Si2ON2 [Cmc21], As on O's site by r2SCAN with HSE06 band edges => no. of unpaired electrons for defect charge +3 0.00, no. of unpaired electrons for defect charge +2 1, no. of unpaired electrons for defect charge 0 1, no. of unpaired electrons for defect charge -1 0.00
Ba3SrO4 [Cmmm], oxygen vacancy (V_O), Wyckoff position 4i (0, 0.26, 0) by r2SCAN with HSE06 band edges (remark: further charges may be stable) => no. of unpaired electrons for defect charge +2 0.00, no. of unpaired electrons for defect charge +1 1
CsAgO [I4/mmm], silver vacancy (V_Ag) by r2SCAN+rVV10 with HSE06 band edges => no. of unpaired electrons for defect charge +1 0.00, no. of unpaired electrons for defect charge 0 1, no. of unpaired electrons for defect charge -1 0.00
AgSnO(PO4) [C2/c], tin vacancy (V_Sn) by r2SCAN with HSE06 band edges (remark: further charges may be stable) => no. of unpaired electrons for defect charge -2 0.00, no. of unpaired electrons for defect charge -3 1
Mg2TeSe [P3m1], fluorine substitutional on selenium (F_Se) by r2SCAN+rVV10 with HSE06 band edges => no. of unpaired electrons for defect charge +1 0.00, no. of unpaired electrons for defect charge 0 1, no. of unpaired electrons for defect charge -1 0.00
BaCaGa4O8 [Imm2], gallium vacancy (V_Ga) by r2SCAN with HSE06 band edges => no. of unpaired electrons for defect charge +3 0.00, no. of unpaired electrons for defect charge +2 1, no. of unpaired electrons for defect charge +1 0.00, no. of unpaired electrons for defect charge -1 0.00, no. of unpaired electrons for defect charge -2 1, no. of unpaired electrons for defect charge -3 0.00
CdSiSb2 [I-42d], antisite cadmium on the antimony sublattice (Cd_Sb) by r2SCAN+rVV10 with HSE06 band edges => no. of unpaired electrons for defect charge +1 0.00, no. of unpaired electrons for defect charge 0 1, no. of unpaired electrons for defect charge -1 0.00
Cd3ZnTe4 [I-42m], iron substitutional on zinc (Fe_Zn) by r2SCAN+rVV10 with HSE06 band edges => no. of unpaired electrons for defect charge +1 5, no. of unpaired electrons for defect charge 0 4, no. of unpaired electrons for defect charge -1 3
wurtzite InP [P63mc], antisite phosphorus on the indium sublattice (P_In) by r2SCAN+rVV10 with HSE06 band edges => no. of unpaired electrons for defect charge +2 0.00, no. of unpaired electrons for defect charge +1 1, no. of unpaired electrons for defect charge 0 0.00
2H-MoS2 [P63/mmc], Pd on Mo's site by r2SCAN+rVV10 with HSE06 band edges => no. of unpaired electrons for defect charge +1 1, no. of unpaired electrons for defect charge -1 1, no. of unpaired electrons for defect charge -2 0.00
BaSi4O9 [P321], Al on Si's site, site 1a at 0 0 0 by r2SCAN with HSE06 band edges => no. of unpaired electrons for defect charge +1 0.00, no. of unpaired electrons for defect charge 0 1, no. of unpaired electrons for defect charge -1 0.00
InAl2P3 [Cc], aluminum vacancy (V_Al), at (0.0, 0.25, 0.5), Wyckoff 4a by r2SCAN with HSE06 band edges => no. of unpaired electrons for defect charge +1 0.00, no. of unpaired electrons for defect charge -1 0.00, no. of unpaired electrons for defect charge -2 1, no. of unpaired electrons for defect charge -3 0.00
Sr2TaN3 [C2/c], tungsten substitutional on tantalum (W_Ta) by r2SCAN with HSE06 band edges => no. of unpaired electrons for defect charge +1 0.00, no. of unpaired electrons for defect charge 0 1, no. of unpaired electrons for defect charge -1 0.00
SrAl2Sb2O7 [R32], nitrogen substitutional on oxygen (N_O), 18f lattice site located at -0.0, 0.61, 0.07 by r2SCAN with HSE06 band edges => no. of unpaired electrons for defect charge +1 0.00, no. of unpaired electrons for defect charge 0 1, no. of unpaired electrons for defect charge -1 0.00
RbYO2 [R-3m], magnesium substitutional on yttrium (Mg_Y) by r2SCAN with HSE06 band edges => no. of unpaired electrons for defect charge +1 0.00, no. of unpaired electrons for defect charge 0 1, no. of unpaired electrons for defect charge -1 0.00
La3CuSiS7 [P63], Al on Si's site by r2SCAN with HSE06 band edges (remark: further charges may be stable) => no. of unpaired electrons for defect charge 0 1, no. of unpaired electrons for defect charge -1 0.00
Be4Te3Se [P-4m2], vanadium substitutional on beryllium, 2g site at (0, 0.5, 0.61) by r2SCAN with HSE06 band edges => no. of unpaired electrons for defect charge +1 2, no. of unpaired electrons for defect charge 0 3, no. of unpaired electrons for defect charge -1 4
X2-Y2SiO5, oxygen vacancy (V_O), 8f lattice site located at 0.09, 0.5, 0.14 by r2SCAN with HSE06 band edges (remark: further charges may be stable) => no. of unpaired electrons for defect charge +2 0.00, no. of unpaired electrons for defect charge 0 0.00, no. of unpaired electrons for defect charge -1 1, no. of unpaired electrons for defect charge -2 0.00
grossular (Ca3Al2Si3O12), phosphorus substitutional on silicon (P_Si) by r2SCAN with HSE06 band edges => no. of unpaired electrons for defect charge +1 0.00, no. of unpaired electrons for defect charge 0 1, no. of unpaired electrons for defect charge -1 0.00
Zn2TeSe [Cm], nickel substitutional on zinc (Ni_Zn), at (0.24, 0, 0.75), Wyckoff 2a by r2SCAN+rVV10 with HSE06 band edges => no. of unpaired electrons for defect charge 0 2, no. of unpaired electrons for defect charge -1 1
BaSr2MgSi2O8 [P-3m1], phosphorus substitutional on silicon (P_Si) by r2SCAN with HSE06 band edges => no. of unpaired electrons for defect charge +1 0.00, no. of unpaired electrons for defect charge 0 1, no. of unpaired electrons for defect charge -1 0.00
CaMg3SiN4 [I41/a], lithium substitutional on calcium (Li_Ca) by r2SCAN with HSE06 band edges (remark: further charges may be stable) => no. of unpaired electrons for defect charge 0 1, no. of unpaired electrons for defect charge -1 0.00
BaBe2Si2O7 [Pmn21], antisite beryllium on the silicon sublattice (Be_Si) by r2SCAN with HSE06 band edges (remark: further charges may be stable) => no. of unpaired electrons for defect charge 0 0.00, no. of unpaired electrons for defect charge -1 1, no. of unpaired electrons for defect charge -2 0.00
SrCa2O3 [P-3m1], calcium vacancy (V_Ca) by r2SCAN with HSE06 band edges => no. of unpaired electrons for defect charge -1 1, no. of unpaired electrons for defect charge -2 0.00